formula  symmetry  functional  remark  result
BiFeO3  Cc  r²SCAN  -  total spin moment 0.00 μB/formula unit
tetragonal YScIr2  P4/mmm, no. 123  r²SCAN  -  total magnetic moment 0.00 μB/formula unit
Li4MgAu  P3m1  r²SCAN  -  magnetic moment 0.00 μB/formula unit
cubic Mn4IrCo6Si6  Im-3m, no. 229  GGA-PBE  another spin order may be lower  total magnetic moment 13.01 μB per formula unit
orthorhombic CdAl2SnN4  Pmn21, no. 31  r2SCAN+rVV10  -  total moment μ_tot 0.00 μB per formula unit
tetragonal LiCoGaF6  P42nm, no. 102  r2SCAN+U  -  total magnetic moment per formula unit 0.00 μB
pseudo-hollandite TlCr5Se8  -  GGA-PBE  in its own antiferromagnetic order  net magnetic moment 0.00 μB per formula unit
Mn3Pt4Cu  P4/mmm  DFT-LDA  not the ground state  net moment per formula unit 11.68 μB
Ti2VSSe5  P3m1  r2SCAN+SOC  another spin order may be lower  magnetic moment 1.07 μB per formula unit
Mg2SnGeN4  I-4  r²SCAN  -  total spin moment 0.00 μB/formula unit
orthorhombic BaPd2Ge  Pmmn, no. 59  r²SCAN  -  total spin moment per formula unit 0.00 μB
orthorhombic La3Zn8  Immm, no. 71  r²SCAN  -  magnetic moment 1.50 μB per formula unit
hexagonal BiVSe4  P-6m2, no. 187  DFT-LDA  another spin order may be lower  total spin moment 0.74 μB/formula unit
monoclinic Cu2WO5  C2/m, no. 12  r²SCAN  other calculations of this phase find no net moment  magnetic moment 0.95 μB/formula unit
cubic VCo3N  Pm-3m, no. 221  GGA-PBEsol  another spin order may be lower  magnetic moment per formula unit 4.68 μB
orthorhombic dirubidium peroxide  Immm, no. 71  HSE  -  net magnetic moment 0.00 μB per formula unit